Calculations on HoMn2 (Fd-3m) with PET-OMat-S (machine-learned potential) yield a unit-cell volume of 403.5 Å³ and a number of formula units Z of 8.
With r2SCAN meta-GGA, we obtain for M-yttrium tantalate (No. 15) a volume of the conventional unit cell (24 atoms) of 294.3 Å³.
Calculations on InGaNAs (No. 156) with MACE-MPA-0 (machine-learned potential) yield a unit cell volume (4 atoms) of 78.09 Å³.
Calculations on SrAg4SnO4 (C2) with DFT (PBE) yield a unit-cell volume (20 atoms) of 365.7 Å³.
Calculations on manganese aluminum boride MAB phase with r2SCAN meta-GGA yield a unit cell volume of 89.09 Å³ and a number of formula units Z of 2.
With DFT (PBEsol), we obtain for LaAu (No. 63) a unit cell volume of 212.9 Å³, a number of atoms in the cell of 8 and a volume per atom of 26.61 Å³.
With r2SCAN meta-GGA, we obtain for SrIn(BO3)2 (R-3) a volume of the conventional unit cell (hexagonal axes) of 375.6 Å³, a number of atoms in the cell of 30 and a volume per atom of 12.52 Å³.
Calculations on SrZnSb₃ (No. 57) with r2SCAN meta-GGA yield a unit cell volume of 569.0 Å³ and a number of formula units Z of 4.
Calculations on NbPtS₂Se₂ (No. 156) with rev-vdW-DF2 yield a unit-cell volume of 122.7 Å³, a number of formula units Z of 1 and a volume per atom of 20.46 Å³.
Calculations on AsOF (No. 4) with DFT-LDA (remark: doubtful: it relaxed to a cell whose proportions differ from the given one's by over 8%) yield a volume of the conventional unit cell (Z = 2) of 85.18 Å³.
Calculations on Rb3BiPu2O9 (P3m1) with r2SCAN meta-GGA yield a unit cell volume of 245.7 Å³, a number of formula units Z of 1 and a volume per atom of 16.38 Å³.
With r2SCAN meta-GGA, we obtain for AcHg₂F₈ (No. 97) a volume of the unit cell (Z = 2) of 383.5 Å³.
With DFT (PBEsol), we obtain for In₃Se₂S₂ (No. 12) a unit-cell volume (Z = 2) of 326.5 Å³ and a volume per atom of 23.32 Å³.
Calculations on ZrW₂B₂ (No. 139) with DFT (PBEsol) yield a unit cell volume (Z = 2) of 129.2 Å³ and a volume per atom of 12.92 Å³.
Calculations on double perovskite Sr₂InTaO₆ with r2SCAN meta-GGA yield a unit-cell volume (20 atoms) of 268.4 Å³.
With r2SCAN meta-GGA, we obtain for vacancy-ordered double perovskite cesium tellurium iodide a unit cell volume (36 atoms) of 1684 Å³.
Calculations on KPF₆ (potassium hexafluorophosphate) (No. 148) with HSE06 hybrid DFT (remark: doubtful) yield a cell volume (hexagonal axes, 24 atoms) of 336.7 Å³.
With vdW-DF3-opt2, we obtain for NbSe₂ (niobium diselenide) (No. 194) a unit cell volume (Z = 2) of 127.7 Å³.
Calculations on Ti2GeN (P63/mmc) with DFT (PBEsol) yield a volume of the unit cell of 100.0 Å³, a number of formula units Z of 2 and a volume per atom of 12.50 Å³.
With DFT (PBE), we obtain for zinc blende tin carbide a conventional cell volume of 131.7 Å³ and a number of formula units Z of 4.
With DFT-LDA, we obtain for YZr₂N₃ (No. 139) a volume of the unit cell of 147.1 Å³ and a number of atoms in the cell of 12.
With WC, we obtain for RuPt (No. 129) a unit cell volume (Z = 2) of 57.10 Å³.
With DFT (PBEsol), we obtain for SrCaSi (No. 62) a cell volume V (Z = 4) of 351.0 Å³ and a volume per atom of 29.25 Å³.
Calculations on Ta₂W₂O₁₁ (No. 166) with MACE-MPA-0+D3(BJ) (machine-learned potential) yield a unit cell volume (hexagonal axes) of 736.2 Å³ and a number of formula units Z of 3.